Calculated properties

| crystal | symmetry | method | remark | heat of formation [eV atom⁻¹] | lab value |
|---|---|---|---|---|---|
| Ag2WS4 | P-42c | r2SCAN | - | -0.37 | - |
| orthorhombic Cd₄Pd₃AuPb₄ | No. 21 | PBEsol | - | -0.18 | - |
| cubic PtZnAs | No. 216 | r2SCAN | - | -0.37 | - |
| tetragonal In₂GaP₂As | No. 119 | PBE+D3(BJ) | - | -0.25 | - |
| calomel (HgCl) | - | r2SCAN+rVV10 | - | -0.74 | formation enthalpy -264.9 kJ/mol for Hg2Cl2 (calomel, 298.15 K) |
| tetragonal Li₂PrPb₆ | No. 139 | r2SCAN | - | -0.24 | - |
| tetragonal SrFe₂P₂ | No. 139 | PBE | - | -0.85 | - |
| hexagonal ScZrRu₂Ge₂ | No. 189 | PBE | - | -0.78 | - |
| orthorhombic BaLuAuSe₃ | No. 63 | r2SCAN+rVV10 | - | -1.69 | - |
| tetragonal Ba₃Zr₂S₄Te₃ | No. 107 | r2SCAN | doubtful: it includes the strain energy of another functional's geometry | -1.81 | - |
| monoclinic K₃Na₂Mn₅O₁₀ | No. 12 | r2SCAN+U+rVV10 | - | -1.99 | - |
| hexagonal NaBaAs | No. 194 | r2SCAN+rVV10 | - | -1.03 | - |